NbBi2NaO6 in #99; DFT-LDA; cell volume V (Z = 1) 144.3 Å³
AuRh2CoSc4 in #166; r2SCAN meta-GGA; cell volume V (hexagonal axes, 24 atoms) 411.1 Å³
LaCsSiS4 in #62; r²SCAN+rVV10; cell volume V (Z = 4) 774.5 Å³
cubic AlP; DFT (PBEsol); cell volume V 163.7 Å³; number of formula units Z 4
LuGaAl2O6 in R3; MACE-MPA-0+D3(BJ) (machine-learned potential); cell volume V (hexagonal axes, 30 atoms) 298.5 Å³
TaBiBa2O6 in #148; MACE-MPA-0 (machine-learned potential); cell volume V (hexagonal axes) 489.8 Å³; number of formula units Z 3
InLaSeTe in #160; PET-OMat-S (machine-learned potential); cell volume V (hexagonal axes, 12 atoms) 421.4 Å³
AgLaO3 in #40; DFT (PBEsol); cell volume V 293.0 Å³; number of atoms in the cell 20
NbZrBa2O6 in #123; vdW-DF-C09; cell volume V 142.1 Å³; number of formula units Z 1
MnAu2GeSe4 in #121; r2SCAN meta-GGA; cell volume V (16 atoms) 403.0 Å³
Si4Ge3Sn in #25; GFN1-xTB (tight binding); cell volume V 191.8 Å³; number of formula units Z 1; volume per atom 23.97 Å³
Ga4Se3STe2 in Cm; DFT-LDA; cell volume V 532.0 Å³; number of formula units Z 2
TiK2HF7 in #11; r²SCAN+U+rVV10; cell volume V (22 atoms) 304.9 Å³
CdO in #176; r2SCAN meta-GGA; cell volume V (Z = 6) 235.9 Å³
K2O in #136; r2SCAN meta-GGA; cell volume V (6 atoms) 153.8 Å³
foordite (Nb2SnO6); MS2; cell volume V 468.0 Å³; number of atoms in the cell 36
CrScKCl6 in #15; r²SCAN+U+rVV10; cell volume V 980.6 Å³; number of atoms in the cell 36
GaCoRe2 in #225; DFT (PBEsol); cell volume V (16 atoms) 210.2 Å³
Ni5Pt3EuLi3 in #160; PBE+U; cell volume V (hexagonal axes, Z = 3) 552.6 Å³
double perovskite ScNaCs2Br6; r²SCAN+D3(BJ)-ATM; cell volume V (Z = 4) 1340 Å³
Hg3BeTe2S2 in #38; DFT-LDA; cell volume V (16 atoms) 411.7 Å³
C2N2O in Cmce; r²SCAN+rVV10; cell volume V (Z = 8) 666.1 Å³
ZrRbS2 in #194; r2SCAN meta-GGA; cell volume V (Z = 2) 189.8 Å³
hcp Ti; DFT (PBE); cell volume V (2 atoms) 34.77 Å³; volume per atom 17.38 Å³
CaSrNI in #186; DFT (PBEsol); cell volume V (8 atoms) 192.4 Å³
Zn2CuPdCa4 in #187; rVV10; cell volume V 224.2 Å³; number of atoms in the cell 8
Mn3PO7 in #160; r2SCAN meta-GGA; cell volume V (hexagonal axes) 381.8 Å³; number of atoms in the cell 33; volume per atom 11.57 Å³
Au3CaB in #187; DFT (PBEsol); cell volume V (Z = 1) 86.98 Å³
matlockite (PbClF); DFT (PBEsol); cell volume V (Z = 2) 119.0 Å³; volume per atom 19.84 Å³
Zn8Ag6Mg in #148; r2SCAN meta-GGA; cell volume V (hexagonal axes) 746.5 Å³; number of formula units Z 3; volume per atom 16.59 Å³
CdEu in #62; HSE12s (remark: doubtful: it relaxed to a cell whose proportions differ from the given one's by over 8%); cell volume V 284.5 Å³; number of atoms in the cell 8
RbCu2SbSe4 in P3121; r2SCAN meta-GGA; cell volume V (Z = 3) 645.4 Å³